crystal; symmetry; system; method; remark; result; expt.
Zr3WN6; Cmc21; -; the study of doping limits (r2SCAN, against HSE06's band edges); -; "n-type doping limit below the conduction band minimum -0.16 eV; Fermi-level limit for hole doping, measured upward from the top of the valence band 1.14 eV; larger of the n-type and p-type doping limits 1.14 eV"; -
Ca(111) (Fm-3m)/BN(0001) (P6_3/mmc) junction; -; -; r2SCAN+rVV10; this method failed a lab check: work of separation; work of separation 0.21 J/m²; -
monoclinic Al2Si2SbP; No. 7; 2 + 2 superlattice; r2SCAN; -; harmonic average of the effective mass of holes over crystal directions 0.319 m_0; -
Ta-terminated TaN(0001) (tungsten carbide type)/Al3Sc(111) interface; -; -; r2SCAN+rVV10; this method failed its lab check; "work of separation 4.14 J/m²; W_adh (upper limit 2 × metal surface energy) 3.00 J/m²; θ_c 0 °"; -
monoclinic Ba2NiPoO6; No. 12; -; r2SCAN+U; -; E_f -1.97 eV per atom; -
tetragonal SrTe2; No. 140; -; r2SCAN+rVV10; -; "avg. Bader charge (Sr) 1.47 e; avg. Bader charge (Te) -0.73 e"; -
tetragonal MgSc2Sn2; No. 127; -; PBEsol; -; N(E) within ~0.2 eV of E_F 0.465 states/eV per atom; -
Sn3GeO8; C222; neutral Sn vacancy (site 1 of 2), 36-atom cell; HISS; doubtful; computed maximum gap around the Fermi energy 1.717 eV; -
Ti2GaN(0001) (P6_3/mmc)/Bi2Te3(0001) (R-3m) junction; -; -; r2SCAN+rVV10; -; shortest interatomic distance across the interface 2.67 Å; -
L10 FePd; P4/mmm; (201) surface; r2SCAN; -; electron work function 4.36 eV; -
rhombohedral Ac2SI2; No. 166; -; HSE06; -; computed energy band gap 0.00 eV; -
orthorhombic C13H8N2O5; No. 43; -; r2SCAN+rVV10 shifted to the HSE06 gap; -; "zero-frequency electronic refractive index 1.83; optical permittivity ε_opt 3.37; refractive index at 589 nm 1.91; static electronic birefringence 0.182; birefringence Δn at 589 nm 0.202; Abbe number V_d 14"; -
rhombohedral CuTi2(PO4)3; No. 167; -; r2SCAN; -; E_f -2.56 eV per atom; -
Ba2MgB6O12; R-3; -; r2SCAN with HSE06 band edges; only lower bounds; "p-type pinning level above the valence band edge 1.58 eV; n-type pinning energy below the conduction band minimum 1.56 eV"; -
K5CmO5; C2/m; -; r2SCAN shifted to the HSE06 gap; -; "refractive index for 589 nm light polarised at an angle of 29° to the a-axis 2.03; n(589 nm) at 13° from the b axis 2.17; RI at 589 nm (51° from the c axis) 2.53"; -
L10 AuCu; No. 123; -; r2SCAN+rVV10; -; N(E) within ~0.4 eV of E_F 0.262 states/eV per atom; -
HfPd6Cu5; Cmmm; -; r2SCAN; -; "interband contribution to ε_2 at 0.5 eV 55; interband contribution to ε_2 at 0.75 eV 34; interband contribution to ε_2 at 1 eV 24; interband contribution to ε_2 at 1.25 eV 28; interband contribution to ε_2 at 1.5 eV 26; interband contribution to ε_2 at 2 eV 24"; -
Cs2ZnSi; Cmcm; -; r2SCAN; -; computed energy band gap 0.79 eV; -
SrLaAu2; P4/mmm; -; r2SCAN; -; "interband contribution to ε_2 at 3 eV 3.5; interband contribution to ε_2 at 5 eV 6.8"; -
spinel Hf3N4; -; -; r2SCAN; -; "E_hull 17 meV per atom; atomization energy per atom 7.32 eV per atom; crystal density 10.63 g cm⁻³; formation energy with SOC -1.854 eV per atom"; Hf3N4 (cubic (c-Hf3N4), I-43d): density 13.06 g/cm³
hexagonal Cs3Cr2Cl9; No. 194; -; r2SCAN+U+rVV10; -; "m*_DOS (electrons) 8.3 m_0; effective density of states in the conduction band at room temperature 6e+20 per cm³; E(next same-spin CB) − E(lowest CB) 0.00 eV; hole effective mass m_p* 22 m_0; hole DOS mass m_dh 13 m_0; N_v at room temperature 1.1e+21 per cm³"; -
tetragonal KAgSe; No. 129; -; r2SCAN and r2SCAN+rVV10; -; static dielectric constant ε_0 12.1; -
hexagonal LiGdSn; No. 186; -; r2SCAN; -; absolute local spin moment on Gd including SOC 7.17 Bohr magnetons; -
monoclinic (H3O)Cl·H2O; No. 14; -; HSE06; -; computed energy band gap 6.75 eV; -
tetragonal La2CoCuC; No. 123; -; r2SCAN; -; (ρλ)_max (worst transport axis) 29.7 ×10⁻¹⁶ Ω m²; -
tetragonal La2Ni3OsSi4; No. 115; -; r2SCAN; -; "minimum Ni–Si interatomic distance 2.36 Å; minimum Os–Si interatomic distance 2.39 Å; minimum La–Ni interatomic distance 3.11 Å"; -
baddeleyite-type HfO2; -; carbon–sulfur defect pair (C_O–S_O); r2SCAN; "C_O–S_O(+6) may not be converged; the host may rearrange around C_O(+6); C_O(+6) may not be converged; a level of C_O–S_O may be missing"; binding energy ((C_O-S_O)⁶⁺ formed from C_O⁶⁺ + S_O⁰, positive means attraction) 1.64 eV; -
cubic Y2O3; -; -; r2SCAN; -; "V_zz(O) 1.39 ×10²¹ V/m²; η of the EFG at O 0.53; unsigned quadrupole coupling constant (QCC) of O 0.859 MHz; O NQR frequency ν_NQR (highest line) 0.245 MHz"; -
KGd3O2NBr3; Fmmm; -; HSE06; -; computed energy band gap 2.79 eV; -
hexagonal RbYSeS; No. 186; -; r2SCAN+rVV10; -; "electron eff. mass (ab plane) 0.54 m_0; electron effective mass along the c axis 0.68 m_0"; -
Ca2Pb; Pnma; -; r2SCAN; -; "bulk-to-shear modulus ratio 1.70; longitudinal acoustic velocity 3.37 km s⁻¹; shear sound velocity 1.93 km s⁻¹; mean acoustic wave velocity 2.15 km s⁻¹; θ_Debye 200 K; minimum lattice thermal conductivity 0.39 W/m-K"; -
monoclinic NbO2; No. 14; conduction-band electrons; r2SCAN+SOC; The undoped crystal's own electrons and holes change the coefficient by 10 μV/K or more up to 10¹⁹ per cm³ at 600 K and up to 10²⁰ at 900 K, and the second set's often at heavier doping and lower temperature too. Those values hang on the gap, and on giving electrons and holes the same relaxation time. r2SCAN usually makes a gap too narrow. HSE06 gives these bands a gap of 1.16 eV; "S at carrier concentration 1e+18 cm⁻³ and T = 900 K -242 uV/K; S at carrier concentration 1e+19 cm⁻³ and T = 900 K -261 uV/K; S at carrier concentration 1e+20 cm⁻³ and T = 900 K -289 uV/K; S at carrier concentration 1e+21 cm⁻³ and T = 900 K -148 uV/K"; -